Computed values

Compound; Symmetry; Theory; Main component Vzz of the EFG tensor at B [×10²¹ V/m²]; EFG asymmetry (B); B quadrupolar coupling magnitude [MHz]; Highest nuclear quadrupole resonance frequency of boron [MHz]
YIr2PdB; P4/mmm; DFT-r2SCAN; 0.90; 0.00; 0.880; 0.440